Computed values

UTi₂ (#227) by DFT (PBEsol) => lowest zone-center optical phonon frequency (negative if imaginary) 72.28 cm^-1
Ga₂AlAs₃ (#156), +3.6% biaxial strain in the (0001) plane by DFT (r2SCAN) => lowest zone-center optical phonon frequency (negative if imaginary) 40.77 cm^-1
ordered IrPdSb₀.₅As₀.₅ (#99) by SevenNet-l3i5 (machine-learned potential) => lowest zone-center optical phonon frequency (negative if imaginary) 57.34 cm^-1
PNbO₄ (#63) by SevenNet-l3i5 (machine-learned potential) (remark: doubtful: it relaxed to a cell whose proportions differ from the given one's by over 8%) => lowest zone-center optical phonon frequency (negative if imaginary) -120.5 cm^-1
K₂SnSTe₂ (#156) by DFT (r2SCAN) => lowest zone-center optical phonon frequency (negative if imaginary) 36.65 cm^-1
CsZnTlF₄ (#107), +3% uniaxial strain along [001], other dimensions held by DFT (r2SCAN) => lowest zone-center optical phonon frequency (negative if imaginary) 32.26 cm^-1, mean high-frequency relative permittivity 2.720, polarization-averaged long-wavelength refractive index 1.649, ne − no -0.048
V₅Al (#65), at 5 GPa by DFT (PBEsol) => lowest zone-center optical phonon frequency (negative if imaginary) 150.4 cm^-1
Sr₂Ca₂AsS₂Cl (#44) by DFT (r2SCAN) => lowest zone-center optical phonon frequency (negative if imaginary) 85.77 cm^-1, mean high-frequency relative permittivity 5.031, polarization-averaged long-wavelength refractive index 2.243
TiGe2 (I4/mmm) by DFT (r2SCAN) => lowest zone-center optical phonon frequency (negative if imaginary) 125.5 cm^-1
Ba₂InPO₆ (#225), on the lattice of Ba2InSbO6 by SevenNet-0 (machine-learned potential) => lowest zone-center optical phonon frequency (negative if imaginary) -316.8 cm^-1
Pt5GaP (P4/mmm), -4.5% uniaxial strain along [110], other dimensions held by DFT (r2SCAN) => lowest zone-center optical phonon frequency (negative if imaginary) 63.24 cm^-1
SnZr₃ (#139) by DFT (r2SCAN) => lowest zone-center optical phonon frequency (negative if imaginary) 127.9 cm^-1
KClF₂ (#194) by DFT (LDA) => lowest zone-center optical phonon frequency (negative if imaginary) -31.50 cm^-1
Cr2Pd (P4/nmm), at 2 GPa by hybrid DFT (HSE06) => lowest zone-center optical phonon frequency (negative if imaginary) 100.0 cm^-1
LiNbO3-type zinc metastannate (#161) by r2SCAN+D3(BJ)-ATM => lowest zone-center optical phonon frequency (negative if imaginary) 111.9 cm^-1, mean high-frequency relative permittivity 4.304, polarization-averaged long-wavelength refractive index 2.075
MgLaNi2Sb2 (P-3m1), on the lattice of MgLaNi2As2 by hybrid DFT (HSE06) => lowest zone-center optical phonon frequency (negative if imaginary) 104.8 cm^-1
LaPdMnGe₂ (#119), +2% biaxial strain in the (110) plane by SevenNet-0 (machine-learned potential) => lowest zone-center optical phonon frequency (negative if imaginary) 59.02 cm^-1
TiZrCu2 (P4mm) by DFT (r2SCAN) => lowest zone-center optical phonon frequency (negative if imaginary) 152.2 cm^-1
SrMgZn₂Si₂ (#164) by DFT (PBEsol) => lowest zone-center optical phonon frequency (negative if imaginary) 25.86 cm^-1, phonon-limited basal-plane resistivity at 300 K 53.11 μΩ·cm, c-axis electron-phonon resistivity at 300 K 91.19 μΩ·cm, dimensionless electron–phonon coupling λel-ph 0.522, 300 K electron mean free path 5.334 nm
ZrHfNiSi₃ (#38) by hybrid DFT (HSE06) => lowest zone-center optical phonon frequency (negative if imaginary) 107.6 cm^-1
Ni₂Ag₆In (#71) by MACE-MPA-0 (machine-learned potential) => lowest zone-center optical phonon frequency (negative if imaginary) 69.23 cm^-1
CdSnF₆ (#149), on the lattice of MgSnF6 by r2SCAN+D3(BJ) => lowest zone-center optical phonon frequency (negative if imaginary) 36.64 cm^-1, mean high-frequency relative permittivity 2.401, polarization-averaged long-wavelength refractive index 1.550, ne − no 0.005
RbRhS₂ (#166) by DFT (PBEsol) => lowest zone-center optical phonon frequency (negative if imaginary) 84.04 cm^-1
IrCo₂Cu₂Al₅ (#12) by MACE-MPA-0 (machine-learned potential) => lowest zone-center optical phonon frequency (negative if imaginary) 81.93 cm^-1